When La2Co2O5 (Ima2) is calculated with DFT-r2SCAN, the density is 6.49 g/cm³, the energy above competing phases is 53 meV/atom and the cohesive energy is 6.03 eV/atom. When a (010)-oriented InGa$_3$As$_4$ surface (Cm) (t$_{film}$ = 6.2 Å) is calculated with revTPSS, the surface ionization energy is 5.3 eV. When LiGaH$_4$ (lithium gallium hydride) (I-4) is calculated with DFT-HSE06, the calculated least direct gap is 6.82 eV. When V3NF5 (Pmn21) is calculated with DFT-r2SCAN, the largest atomic moment is 1.80 μB, the magnetisation is 0.00 T and the lead of parallel spins over the best other order is -5.1 meV per magnetic atom. When a sheet of 1T-SnSe2 (P-3m1) (2 layers) is calculated with PBE+D3(BJ), the surface electron affinity is 5.3 eV. Measurements on SnSe2 (P-3m1) find a surface electron affinity of 5.18 eV (n-type). When Ti$_4$Al$_2$CN (P-3m1) is calculated with DFT-PBE, the formation energy is -1.0 eV/atom. When W$_2$Mo$_2$Se$_7$Te (Pm) (+0.75% equibiaxial strain in (100)) is calculated with GFN1-xTB (tight binding) (remark: doubtful: it relaxed to a cell whose proportions differ from the given one's by over 8%), the calculated smallest direct gap is 1.178 eV. We ran DFT-r2SCAN on CsZr2XeS4 (P2/m) and found that its magnetic moment is 0.0 μB/atom. We ran DFT-r2SCAN on layered LiRhO2 (R-3m) (temperature: 300) and found that its lattice thermal conductivity in its best direction at 300 K by the Boltzmann equation in r2SCAN is 8.05 W/(m K), its mean lattice thermal conductivity with one isotope of each element at 300 K by the Boltzmann equation in r2SCAN is 6.31 W/(m K), its share of the heat-carrying phonons' scattering that is by four-phonon collisions at 300 K by the Boltzmann equation in r2SCAN is 33 % and its free path beyond which half of the heat is carried at 300 K by the Boltzmann equation in r2SCAN is 7.6 nm. When LiBa$_4$HgTlF (P4/nmm) is calculated with DFT-r2SCAN, the formation energy is -1.1 eV/atom. We ran DFT-PBEsol on rock-salt titanium nitride (ε_[001] = +3.6%, uniaxial) and found that its resistivity at 300 K is 17 μΩ cm. When unstrained TiN (rock-salt, Fm-3m) is measured, the resistivity is 25 μΩ cm. We ran r²SCAN+rVV10 on Mg5SiSb2 (R-3m) and found that its electron effective mass is 0.23 m_e. When Tc$_2$Be (I4/mcm) is calculated with DFT-r2SCAN, the magnetic moment is 0.0 μB/atom. When In$_2$Se$_2$S (Cc) is calculated with DFT-PBEsol, the formation energy is -0.5 eV/atom. When antifluorite sodium selenide (+3% [001] uniaxial strain, lateral dimensions fixed) is calculated with GW (G₀W₀@PBE), the calculated band gap is 3.5 eV. We ran r²SCAN+rVV10 on CsPd$_2$P$_2$ (I4/mmm) and found that its magnetic moment is 0.0 μB/atom. We ran DFT-HSE06 on LiNbO$_3$ (lithium niobate) (Cmcm) and found that its calculated band gap is 3.2 eV. Measurements on LiNbO3 (ferroelectric, R3c) find an optical gap of 3.78 eV (direct, optical absorption). When SiSe (silicon monoselenide) (Cmcm) is calculated with r²SCAN+rVV10, the formation energy is -0.3 eV/atom. When FeAsO$_4$ (ferric arsenate) (I4$_1$md) is calculated with r²SCAN+rVV10, the magnetic moment is 0.0 μB/atom. We ran DFT-r2SCAN on fluorite-type platinum dialuminide (Fm-3m) and found that its lowest optical phonon at the zone centre (negative if imaginary) is 237.7 cm⁻¹, its electron-phonon coupling constant λ is 0.432 and its electrons' mean free path at 300 K is 13.22 nm. We ran r²SCAN+rVV10 on B2SeS (P63mc) and found that its density is 3.66 g/cm³, its energy above competing phases is 32 meV/atom and its cohesive energy is 4.92 eV/atom. When Ba$_4$LaSbTe$_4$ (R3m) is calculated with r²SCAN+rVV10, the formation energy is -2.0 eV/atom. We ran r²SCAN+U on NaMo$_2$O$_4$ (P2/m) (element: Li) and found that its largest strain on filling it with Li is 7.1 %, its mean voltage of filling it with Li is 2.62 V and its capacity on filling it with Li is 94 mAh/g. When YOsIrB2 (F222) (no spin) is calculated with DFT-r2SCAN, the shear modulus is 57 GPa and the Young's modulus is 157 GPa.